formula & space group & theory & Im ε_inter at ħω = 0.5 eV & Im ε_inter at ħω = 0.75 eV & Im ε_inter at ħω = 1 eV & Im ε_inter at ħω = 1.25 eV & Im ε_inter at ħω = 1.5 eV & Im ε_inter at ħω = 2 eV \\
\hline
CaAg6Ga4 & No. 187 & r²SCAN & 103 & 71 & 46 & 32 & 18 & 13 \\